First-principles data

Substitutional Be on the Ga site next to H in an interstitial position in beta-Ga2O3 (space group C2/m, no. 12) was studied in HSE, where its total magnetic moment in charge state +1 equals 1 Bohr magnetons and its total magnetic moment in charge state 0 equals 0 Bohr magnetons.
GaInCu2Se4 (space group I-4, no. 82) was studied in r²SCAN+SOC (remark: The undoped crystal's own electrons and holes change the coefficient by 10 μV/K or more up to 10¹⁹ per cm³ at 600 K and up to 10²⁰ at 900 K, and the second set's often at heavier doping and lower temperature too. Those values, of which some even have their sign reversed, hang on the gap, and on giving electrons and holes the same relaxation time. r2SCAN usually makes a gap too narrow. HSE06 gives these bands a gap of 1.03 eV), where its intrinsic σ/τ at room temperature equals 0.0071 ×10¹⁸ per Ω m s, its intrinsic σ/τ at 600 K equals 0.27 ×10¹⁸ per Ω m s and its intrinsic σ/τ at 900 K equals 1.1 ×10¹⁸ per Ω m s.
Substitutional Si on the Ga site in Ga2Ca3P4 (space group C2/c, no. 15) (Δμ at the growth limit of lowest defect ΔH_f) was studied in r²SCAN with HSE06 band edges, where its formation energy with the Fermi level at midgap equals 0.68 eV.
Ca6GeO8 (space group Fm-3m) was studied in r²SCAN, where its shear modulus μ equals 75.6 GPa, its Young's modulus (Y) equals 186 GPa, its Poisson's ratio (μ) equals 0.23, its mass density equals 3.53 g cm⁻³, its K equals 116 GPa and its universal anisotropy index A^U equals 0.01.
Within GGA-PBEsol, Cu2Ti (space group Cmcm, no. 63) (ε_[001] = -0.75%, uniaxial) is found to have a D(E) averaged from about 0.2 eV below to about 0.2 eV above E_F of 0.543 states/eV per atom, an E_strain of 0.473 meV/atom and a uniaxial stress (tension positive) of -1.690 GPa.
TiCs2F4Cl2 (space group C2/m, no. 12) was studied in GGA-PBEsol, where its lowest zone-center optical phonon frequency (negative if imaginary) equals 44.45 1/cm.
ScRh5Sb (space group P4/mmm) was studied in PBEsol+SOC, where its D(E) averaged from about 0.2 eV below to about 0.2 eV above E_F equals 1.091 states/eV per atom.
Within r²SCAN+U, InMnBi2O6 (space group P1, no. 1) is found to have an elastic stiffness constant C11 of 197 GPa, an elastic stiffness constant C12 of 71.5 GPa, an elastic stiffness constant C13 of 82.7 GPa, an elastic stiffness constant C22 of 153 GPa, an elastic stiffness constant C23 of 61.4 GPa and an elastic stiffness constant C33 of 108 GPa.
Within PBEsol+DMFT at 600 K, MnN (space group F-43m) is found to have a magnetic-ion character at the poorer band edge in DMFT, set to 0 if gapless or if a wide band determines the gap of 0.00 %.
Within PET-OMat-S (machine-learned potential), Zn5SeTe4 (space group Imm2) is found to have a lowest zone-center optical phonon frequency (negative if imaginary) of 39.98 1/cm, a direction-averaged lattice contribution to the thermal conductivity at room temperature of 8.248 W m⁻¹ K⁻¹ and a κ_l,avg (300 K, no isotope scattering) of 8.459 W m⁻¹ K⁻¹.
Within r²SCAN, D023 ZnCu3 is found to have a Drude plasma frequency of 7.98 eV, an rms electron group velocity at E_F of 11.2 ×10⁵ m/s, an interconnect figure of merit ρλ of 8.91 ×10⁻¹⁶ Ω m², a smallest intraband plasma frequency of 7.26 eV, a maximum Drude plasma frequency of 8.32 eV and an electrical resistivity times electron mean free path (ρ·λ) for transport along the best axis of 8.21 ×10⁻¹⁶ Ω m².
Within r²SCAN+SOC, Ba2NbO(PO4)2F (space group P21) is found to have an energy separation of the spin-split valence bands of 0.00 meV and a SOC-induced conduction-band spin splitting of 0.00 meV.
Within GGA-PBEsol, AlWB MAB phase(170) surface is found to have a surface energy of 2.25 J/m².
C12H15Cl2NO4 (space group P-1, no. 2) was studied in r²SCAN+rVV10, where its per-atom electron population of the occupied C(2p) states equals 2.6, its DOS-weighted average of E − E_VBM over occupied C 2p states equals -5.41 eV, its per-atom electron population of the occupied H(1s) states equals 0.7, its DOS-weighted average of E − E_VBM over occupied H 1s states equals -5.85 eV, its per-atom electron population of the occupied O(2p) states equals 4.6 and its DOS-weighted average of E − E_VBM over occupied O 2p states equals -3.50 eV.
Ag3AsS4 (space group Pmn21, no. 31) was studied in HSE, where its formation energy equals -0.18 eV/atom.
Co3Mo (space group I4/mmm, no. 139) (with the lattice vectors of MoPt3) was studied in GGA-PBEsol, where its calculated band gap equals 0.00 eV.
ZnCo5Mn4 (space group P4/mmm, no. 123) was studied in r²SCAN, where its volume dependence of the magnetic moment, ∂ln m/∂ln V equals 0.51 and its K equals 186 GPa.
Holes in NbSbO4 (space group Pna21) was studied in r²SCAN+SOC, where its S (300 K, doping 1e+18 cm⁻³) equals 689 uV/K, its S (300 K, doping 1e+19 cm⁻³) equals 490 uV/K, its S (300 K, doping 1e+20 cm⁻³) equals 292 uV/K and its S (300 K, doping 1e+21 cm⁻³) equals 97 uV/K.
Within r²SCAN, Ti5B2Bi (space group I4/mcm, no. 140) is found to have a per-atom electron population of the occupied Bi(6p) states of 3.8 and a centroid of the occupied Bi 6p PDOS (E_F = 0) of -3.62 eV.
Within r²SCAN, Sc2Se3 (space group Fddd, no. 70) is found to have a shear modulus μ of 35 GPa and a Young's modulus (Y) of 87 GPa.
Zn3NiMg (space group P1, no. 1) was studied in r²SCAN, where its absorption cross section per unit volume of a small sphere in water from 400 to 700 nm equals 12 μm²/μm³ and its absorption cross section per unit volume of a small sphere in water from 700 to 1350 nm equals 4.4 μm²/μm³.
Within r²SCAN, amorphous Si76Al13B11 oxynitride with 44% N (remark: a learned potential made the glass) is found to have a zero-frequency dielectric constant of 6.137.
Within r²SCAN, Sn6PtNi2 (space group P-31m, no. 162) is found to have a N(E_F) including spin-orbit coupling of 0.48 per eV per atom.
Within r²SCAN, V2TiO3 (space group P-3m1, no. 164) is found to have a formation energy of -2.30 eV/atom.
Ba2SnGeO6 (space group P4/mmm) (+2.4% biaxial strain in the (001) plane) was studied in rSCAN, where its volume per atom equals 13.5 Å3/atom.
AcInSe2 (space group P21/m) was studied in MACE-MPA-0+D3(BJ) (machine-learned potential), where its lowest zone-center optical phonon frequency (negative if imaginary) equals 51.11 1/cm.
Within r²SCAN+SOC, electrons in AlTe (space group P63/mmc) (remark: The undoped crystal's own electrons and holes change the coefficient by 10 μV/K or more up to 10¹⁸ per cm³ at 900 K, and the second set's often at heavier doping and lower temperature too. Those values hang on the gap, and on giving electrons and holes the same relaxation time. r2SCAN usually makes a gap too narrow. HSE06 gives these bands a gap of 1.38 eV) is found to have a S (300 K, doping 1e+18 cm⁻³) of -538 uV/K, a S (300 K, doping 1e+19 cm⁻³) of -345 uV/K, a S (300 K, doping 1e+20 cm⁻³) of -174 uV/K and a S (300 K, doping 1e+21 cm⁻³) of -41 uV/K.
Within r²SCAN+U, FeMnLaSrO6 (space group Cm, no. 8) is found to have a saturation magnetic polarisation J_s of 0.80 T.
Pmmn Ag3Sn(100) on Cmce Bi2TeO6(110) was studied in r²SCAN+rVV10 with HSE06 band edges (remark: this method failed a lab check: a barrier's change between two metals on one substrate), where its Schottky barrier height for electrons equals 0.261 eV and its Schottky barrier height for holes equals 2.71 eV.
Sr3GeO5 (space group P-43m, no. 215) was studied in r²SCAN, where its ΔE_hull equals 74 meV/atom, its cohesive energy per atom equals 5.33 eV/atom and its mass density equals 4.63 g cm⁻³.
Cu9BaGe4 (space group I4/mcm, no. 140) was studied in r²SCAN, where its E_form of the lowest-energy stoichiometric antisite pair equals 0.66 eV.
Within r²SCAN, Pt3Si on 3C-SiC(110) is found to have a γ_int of 0.65 J/m².